At the r2SCAN with spin–orbit coupling level, HfFe3Zn9 (space group C2/m, #12) shows a mL(Hf) with the spin axis along [1 0 0.37] of 0.002 μB.
According to r2SCAN with spin–orbit coupling, CoPt8Cu2 (space group C2/m) has a μ_orb of Cu (spins ∥ b) of -0.006 μB and a mL(Cu) with the spin axis along [0.20 0 1] of -0.003 μB.
At the r2SCAN with spin–orbit coupling level, Ti3In (space group Pm-3m, #221) shows an orbital moment of Ti for a-axis magnetisation of -0.015 μB.
According to r2SCAN with spin–orbit coupling, Tl2TcCl6 (space group Fm-3m, #225) has an orbital moment μL of Cl for spins parallel to the c axis of 0.002 μB and an orbital moment of Cl for a-axis magnetisation of 0.002 μB.
At the r2SCAN with spin–orbit coupling level, Sc2ZrCo2 (space group C2/c) shows a μ_orb of Sc (spins ∥ b) of 0.000 μB.
According to r2SCAN with spin–orbit coupling, Zr2CoRu (space group P4/mmm) has an orbital moment μL of Co for spins parallel to the c axis of 0.049 μB, an orbital moment μL of Ru for spins parallel to the c axis of 0.004 μB, an orbital moment of Co for a-axis magnetisation of 0.050 μB and an orbital moment of Ru for a-axis magnetisation of 0.003 μB.
At the r2SCAN with spin–orbit coupling level, ZrFeP (space group P4/nmm, #129) shows an orbital moment μL of Zr for spins parallel to the c axis of -0.004 μB.
At the r2SCAN with spin–orbit coupling level, Ce2Fe17H3 (space group R-3m) shows an orbital moment μL of Ce for spins parallel to the c axis of -0.261 μB and an orbital moment of Ce for a-axis magnetisation of -0.263 μB.
At the r2SCAN with spin–orbit coupling level, NiPd6Ga2 (space group Fmmm, #69) shows an orbital moment of Ni for a-axis magnetisation of 0.063 μB.
According to r2SCAN with spin–orbit coupling, Fr3VCl6·4H2O (space group Immm, #71) has an orbital moment of V for a-axis magnetisation of -0.032 μB and an orbital moment μL of V for spins parallel to the c axis of -0.032 μB.
At the r2SCAN with spin–orbit coupling level, YV2Ru2 (space group I4/mmm) shows an orbital moment μL of V for spins parallel to the c axis of -0.006 μB and an orbital moment of V for a-axis magnetisation of -0.008 μB.
According to r2SCAN with spin–orbit coupling, Ti2FeNi (space group P4/mmm, #123) has an orbital moment μL of Ti for spins parallel to the c axis of -0.008 μB, an orbital moment μL of Ni for spins parallel to the c axis of 0.007 μB, an orbital moment of Ti for a-axis magnetisation of -0.008 μB and an orbital moment of Ni for a-axis magnetisation of 0.012 μB.
At the r2SCAN with spin–orbit coupling level, CoNi8Ir2 (space group C2/m, #12) shows a Co orbital magnetic moment (spin quantization axis along [203]) of 0.066 μB and a μ_orb of Co (spins ∥ b) of 0.068 μB.
At the r2SCAN with spin–orbit coupling level, CuFeRh4Se8 (space group F-43m, #216) shows a Fe orbital magnetic moment (spin quantization axis along [1 −1 1]) of 0.085 μB, a Rh orbital magnetic moment (spin quantization axis along [1 −1 1]) of 0.000 μB, a Fe orbital magnetic moment (spin quantization axis along [110]) of 0.091 μB and a Rh orbital magnetic moment (spin quantization axis along [110]) of 0.003 μB.
At the r2SCAN with spin–orbit coupling level, FeRh5Pt2 (space group I4/mmm) shows an orbital moment μL of Pt for spins parallel to the c axis of -0.003 μB.
According to r2SCAN with spin–orbit coupling, YFe2B2 (space group I4/mmm) has an orbital moment μL of Y for spins parallel to the c axis of -0.001 μB, an orbital moment μL of Fe for spins parallel to the c axis of 0.039 μB and an orbital moment of Fe for a-axis magnetisation of 0.041 μB.
According to r2SCAN with spin–orbit coupling, W2CoRh5 (space group Amm2, #38) has a μ_orb of Co (spins ∥ b) of 0.074 μB and an orbital moment μL of Co for spins parallel to the c axis of 0.077 μB.
According to r2SCAN with spin–orbit coupling, Zr2WCo3 (space group R-3m, #166) has an orbital moment μL of Co for spins parallel to the c axis of 0.078 μB and an orbital moment of Co for a-axis magnetisation of 0.074 μB.
At the r2SCAN with spin–orbit coupling level, MnAuSe2 (space group Ibam, #72) shows an orbital moment of Mn for a-axis magnetisation of 0.037 μB.
According to r2SCAN with spin–orbit coupling, Y2CoPt4Ge3 (space group P-4m2, #115) has an orbital moment μL of Co for spins parallel to the c axis of 0.068 μB, an orbital moment of Y for a-axis magnetisation of 0.000 μB and an orbital moment of Co for a-axis magnetisation of 0.068 μB.
At the r2SCAN with spin–orbit coupling level, L10 Ni2FeGa shows an orbital moment μL of Ni for spins parallel to the c axis of 0.045 μB and an orbital moment of Ni for a-axis magnetisation of 0.035 μB.
At the r2SCAN with spin–orbit coupling level, Zr6NiZn5 (space group Immm, #71) shows an orbital moment μL of Ni for spins parallel to the c axis of 0.061 μB and a μ_orb of Ni (spins ∥ b) of 0.061 μB.
According to r2SCAN with spin–orbit coupling, Y2MnGa3 (space group P6_3/mmc, #194) has an orbital moment μL of Y for spins parallel to the c axis of -0.002 μB and an orbital moment of Y for a-axis magnetisation of -0.001 μB.
At the r2SCAN with spin–orbit coupling level, CrIrPt2 (space group P4/mmm, #123) shows an orbital moment μL of Cr for spins parallel to the c axis of 0.123 μB, an orbital moment μL of Pt for spins parallel to the c axis of 0.047 μB, an orbital moment of Cr for a-axis magnetisation of 0.087 μB and an orbital moment of Pt for a-axis magnetisation of 0.049 μB.
According to r2SCAN with spin–orbit coupling, B2 FeCo has an orbital moment of Fe for a-axis magnetisation of 0.045 μB and an orbital moment of Co for a-axis magnetisation of 0.060 μB.
According to r2SCAN with spin–orbit coupling, TaFeIrPt (space group Pmmm, #47) has a μ_orb of Ta (spins ∥ b) of -0.034 μB and a μ_orb of Fe (spins ∥ b) of 0.083 μB.
According to r2SCAN with spin–orbit coupling, BaPtRhO6 (space group P312, #149) has an orbital moment μL of Pt for spins parallel to the c axis of 0.047 μB, an orbital moment μL of Rh for spins parallel to the c axis of 0.071 μB, an orbital moment μL of O for spins parallel to the c axis of 0.013 μB, a Pt orbital magnetic moment (spin quantization axis along [1 −1 0]) of 0.072 μB, a Rh orbital magnetic moment (spin quantization axis along [1 −1 0]) of 0.080 μB and an O orbital magnetic moment (spin quantization axis along [1 −1 0]) of 0.015 μB.
At the r2SCAN with spin–orbit coupling level, Zr4FePt (space group P4/mcc, #124) shows an orbital moment of Zr for a-axis magnetisation of -0.002 μB and an orbital moment of Fe for a-axis magnetisation of 0.040 μB.
At the r2SCAN with spin–orbit coupling level, V2Pt9In (space group P4/mmm, #123) shows an orbital moment μL of V for spins parallel to the c axis of 0.042 μB and an orbital moment of V for a-axis magnetisation of 0.037 μB.
At the r2SCAN with spin–orbit coupling level, HfCoRhPt (space group Pmmm) shows a μ_orb of Hf (spins ∥ b) of -0.006 μB, a μ_orb of Co (spins ∥ b) of 0.069 μB and an orbital moment μL of Co for spins parallel to the c axis of 0.049 μB.
At the r2SCAN with spin–orbit coupling level, GaAlCrF6 (space group C2) shows a Cr orbital magnetic moment (spin quantization axis along [1 0 −1]) of -0.036 μB and a mL(Cr) with the spin axis along [0.95 0 1] of -0.012 μB.
According to r2SCAN with spin–orbit coupling, Co2MnO6 (space group P-1) has a Co orbital magnetic moment (spin quantization axis along [021]) of 0.010 μB, a Mn orbital magnetic moment (spin quantization axis along [021]) of -0.016 μB, a mL(Co) with the spin axis along [1 0 −0.09] of 0.055 μB and a mL(Mn) with the spin axis along [1 0 −0.09] of -0.014 μB.